When Ce₄LiS₅ (I4/m, tetragonal) (element: Li) is calculated with PBEsol, harmonic (remark: relaxed again to a volume 9% smaller than its try's), the ratio of upper to lower edge frequency of the lowest phonon band gap (PBEsol, 1 if no gap) is 1.13, the PBEsol zero-point energy is 34.4 meV atom⁻¹, the vibrational contribution to the entropy at T = 298 K from DFT-PBEsol is 315 J/(mol K), the average Li vibrational frequency (PBEsol) is 166 1/cm, the PBEsol average force constant of lithium is 12 N/m and the one-dimensional root mean square displacement of lithium atoms at 0 K (PBEsol) is 0.1229 Å. We ran PBEsol, harmonic on BOs (P6̄m2, hexagonal) and found that its ratio of upper to lower edge frequency of the lowest phonon band gap (PBEsol, 1 if no gap) is 1.99, its PBEsol zero-point energy is 72.5 meV atom⁻¹ and its vibrational contribution to the entropy at T = 298 K from DFT-PBEsol is 36.2 J/(mol K). We ran PBEsol, harmonic on ZrFe4P2 (P42/mnm) (remark: relaxed again to a volume 9% smaller than its try's) and found that its ratio of upper to lower edge frequency of the lowest phonon band gap (PBEsol, 1 if no gap) is 1.09, its PBEsol zero-point energy is 50.0 meV atom⁻¹, its vibrational contribution to the entropy at T = 298 K from DFT-PBEsol is 156.1 J/(mol K) and its PBEsol harmonic phonon heat capacity per unit volume at 298 K is 3.06 MJ/(m³·K). When Al₂B₂CoMn₂ (Cmmm, orthorhombic) is calculated with PBEsol, harmonic, the ratio of upper to lower edge frequency of the lowest phonon band gap (PBEsol, 1 if no gap) is 1.2, the PBEsol zero-point energy is 71.9 meV atom⁻¹, the vibrational contribution to the entropy at T = 298 K from DFT-PBEsol is 112.7 J/(mol K) and the PBEsol harmonic phonon heat capacity per unit volume at 298 K is 3.24 MJ/(m³·K). When hcp Fe (P6₃/mmc, hexagonal) is calculated with PBEsol, harmonic (remark: relaxed again to a c axis 13% shorter than its try's), the ratio of upper to lower edge frequency of the lowest phonon band gap (PBEsol, 1 if no gap) is 1, the PBEsol zero-point energy is 48.3 meV atom⁻¹ and the vibrational contribution to the entropy at T = 298 K from DFT-PBEsol is 21.6 J/(mol K). Measurements on Fe (α, Im-3m) find a standard entropy of 27.28 J/(mol K) (298 K). We ran PBEsol, harmonic on Mg₆S₈Zr (Fm3̄m, cubic) and found that its ratio of upper to lower edge frequency of the lowest phonon band gap (PBEsol, 1 if no gap) is 1, its PBEsol zero-point energy is 40.5 meV atom⁻¹ and its vibrational contribution to the entropy at T = 298 K from DFT-PBEsol is 402 J/(mol K). We ran PBEsol, harmonic on rock-salt CTi (Fm3̄m, cubic) and found that its ratio of upper to lower edge frequency of the lowest phonon band gap (PBEsol, 1 if no gap) is 1.15, its PBEsol zero-point energy is 84.7 meV atom⁻¹, its vibrational contribution to the entropy at T = 298 K from DFT-PBEsol is 24.0 J/(mol K) and its PBEsol harmonic phonon heat capacity per unit volume at 298 K is 2.82 MJ/(m³·K). Experiment gives CTi (Fm-3m) a standard entropy of 24.2 J/(mol K) (298.15 K). When NTa (P6̄2m, hexagonal) is calculated with PBEsol, harmonic, the ratio of upper to lower edge frequency of the lowest phonon band gap (PBEsol, 1 if no gap) is 2.18, the PBEsol zero-point energy is 74.6 meV atom⁻¹ and the vibrational contribution to the entropy at T = 298 K from DFT-PBEsol is 36.0 J/(mol K). Measurements on NTa (phase not stated) find a standard entropy of 42.7 J/(mol K) (298 K). We ran PBEsol, harmonic on SbTe₄Th₅ (P4/mmm, tetragonal) (element: Te) and found that its ratio of upper to lower edge frequency of the lowest phonon band gap (PBEsol, 1 if no gap) is 1, its PBEsol zero-point energy is 19.3 meV atom⁻¹, its vibrational contribution to the entropy at T = 298 K from DFT-PBEsol is 434 J/(mol K), its average Te vibrational frequency (PBEsol) is 112 1/cm, its PBEsol average force constant of tellurium is 97 N/m and its one-dimensional root mean square displacement of tellurium atoms at 0 K (PBEsol) is 0.0354 Å. When Si₃Ti₂Zr₃ (P6₃/mcm, hexagonal) is calculated with PBEsol, harmonic, the ratio of upper to lower edge frequency of the lowest phonon band gap (PBEsol, 1 if no gap) is 1, the PBEsol zero-point energy is 44.3 meV atom⁻¹ and the vibrational contribution to the entropy at T = 298 K from DFT-PBEsol is 198.4 J/(mol K). When MoPZr (P4/nmm, tetragonal) is calculated with PBEsol, harmonic, the ratio of upper to lower edge frequency of the lowest phonon band gap (PBEsol, 1 if no gap) is 1.51, the PBEsol zero-point energy is 41.3 meV atom⁻¹ and the vibrational contribution to the entropy at T = 298 K from DFT-PBEsol is 84.6 J/(mol K). When Ba₄In₁₀Sn₁₃ (I4̄3m, cubic) (element: Ba) is calculated with PBEsol, harmonic, the ratio of upper to lower edge frequency of the lowest phonon band gap (PBEsol, 1 if no gap) is 1, the PBEsol zero-point energy is 17.1 meV atom⁻¹, the vibrational contribution to the entropy at T = 298 K from DFT-PBEsol is 1423 J/(mol K), the average Ba vibrational frequency (PBEsol) is 28 1/cm, the PBEsol average force constant of barium is 9 N/m and the one-dimensional root mean square displacement of barium atoms at 0 K (PBEsol) is 0.0788 Å. When Fe₄Ge₄Ho₃ (Immm, orthorhombic) is calculated with PBEsol, harmonic, the ratio of upper to lower edge frequency of the lowest phonon band gap (PBEsol, 1 if no gap) is 1, the PBEsol zero-point energy is 30.4 meV atom⁻¹ and the vibrational contribution to the entropy at T = 298 K from DFT-PBEsol is 375 J/(mol K). We ran PBEsol, harmonic on TmScRh2Te2 (P-4m2) (element: Te) and found that its ratio of upper to lower edge frequency of the lowest phonon band gap (PBEsol, 1 if no gap) is 1.09, its PBEsol zero-point energy is 27.6 meV atom⁻¹, its vibrational contribution to the entropy at T = 298 K from DFT-PBEsol is 213.0 J/(mol K), its average Te vibrational frequency (PBEsol) is 138 1/cm, its PBEsol average force constant of tellurium is 155 N/m and its one-dimensional root mean square displacement of tellurium atoms at 0 K (PBEsol) is 0.0328 Å. We ran PBEsol, harmonic on PdPt₈Tc₂ (C2/m, monoclinic) (element: Pt) and found that its ratio of upper to lower edge frequency of the lowest phonon band gap (PBEsol, 1 if no gap) is 1, its PBEsol zero-point energy is 26.6 meV atom⁻¹, its vibrational contribution to the entropy at T = 298 K from DFT-PBEsol is 397 J/(mol K), its average Pt vibrational frequency (PBEsol) is 131 1/cm, its PBEsol average force constant of platinum is 214 N/m and its one-dimensional root mean square displacement of platinum atoms at 0 K (PBEsol) is 0.02729 Å. When BeGeTeZr₂ (P6̄m2, hexagonal) (element: Ge) is calculated with PBEsol, harmonic, the ratio of upper to lower edge frequency of the lowest phonon band gap (PBEsol, 1 if no gap) is 1.28, the PBEsol zero-point energy is 44.8 meV atom⁻¹, the vibrational contribution to the entropy at T = 298 K from DFT-PBEsol is 136.5 J/(mol K), the average Ge vibrational frequency (PBEsol) is 208 1/cm, the PBEsol average force constant of germanium is 223 N/m and the one-dimensional root mean square displacement of germanium atoms at 0 K (PBEsol) is 0.036 Å.